Calculated properties

- PbB₄O₇ in Pmn2₁: r2SCAN+rVV10 volume of the unit cell (Z = 2) 203.5 Å³
- Mn₃Pt in P6₃/mmc: DFT (LDA) volume of the unit cell (Z = 2) 89.80 Å³, volume per atom 11.23 Å³
- SrNiO₂ in Cmcm: r2SCAN+rVV10 volume of the unit cell 217.9 Å³, number of atoms in the cell 16
- La₂MgIn₉ in P-3m1: DFT (r2SCAN) volume of the unit cell (12 atoms) 316.4 Å³
- Rb₄Li₄TeSe₃ in I4mm: DFT-PBEsol volume of the unit cell 652.7 Å³, number of formula units Z 2, volume per atom 27.20 Å³
- Rb₃AuSeS in R3c: DFT (r2SCAN) volume of the unit cell (hexagonal axes, 36 atoms) 1350 Å³
- Mg₂B in P-3m1: DFT (r2SCAN) volume of the unit cell (6 atoms) 94.98 Å³, volume per atom 15.83 Å³
- wurtzite CuCl in P6₃mc: DFT-PBEsol volume of the unit cell (4 atoms) 74.25 Å³, volume per atom 18.56 Å³
- Cs₆OSe₂ in P-3m1: hybrid DFT (HSE06) volume of the unit cell (Z = 1) 353.6 Å³
- Ga₂B₂P₃Sb in R3m: DFT (r2SCAN) volume of the unit cell (hexagonal axes, 24 atoms) 421.3 Å³
- Pt5GeP in P4/mmm: DFT (r2SCAN) volume of the unit cell 107.1 Å³, number of atoms in the cell 7, volume per atom 15.30 Å³
- MoW₃Te₈ in Cc: r2SCAN+D3(BJ) volume of the unit cell 1250 Å³, number of formula units Z 4
- C18H18Cl2N2O2 in P-1: r2SCAN+rVV10 volume of the unit cell 402.4 Å³, number of formula units Z 1
- Hg₂NiTeO₆ in R-3: DFT (r2SCAN) volume of the unit cell (hexagonal axes) 355.2 Å³, number of formula units Z 3
- GaAlAsSb in P3m1: DFT (LDA) volume of the unit cell (4 atoms) 99.61 Å³
- ErRhIn in P-62m: DFT (r2SCAN) volume of the unit cell (Z = 3) 185.3 Å³, volume per atom 20.59 Å³
- In₂AlN₃ in Cmc2₁: r2SCAN+rVV10 volume of the unit cell (Z = 4) 324.0 Å³
- MgZn₂SeTe₂ in P3m1: DFT (r2SCAN) volume of the unit cell 168.3 Å³, number of atoms in the cell 6, volume per atom 28.04 Å³
- Cu₆BeSnS₈ in F-43m: DFT (r2SCAN) volume of the unit cell 1141 Å³, number of formula units Z 4
- ThRhSn in P-62m: r2SCAN+rVV10 volume of the unit cell (9 atoms) 200.7 Å³
- NaSbO₂ in P4mm: DFT-PBEsol (remark: doubtful) volume of the unit cell 59.56 Å³, number of formula units Z 1, volume per atom 14.89 Å³
- Ca3C3Se in P-6m2: DFT (r2SCAN) volume of the unit cell 132.9 Å³, number of atoms in the cell 7
- Al₄PAs₃ in Pmm2: DFT (r2SCAN) volume of the unit cell 177.9 Å³, number of formula units Z 1
- Zn₄Be₁₃S₁₆ in C2: DFT (r2SCAN) volume of the unit cell (Z = 2) 1030 Å³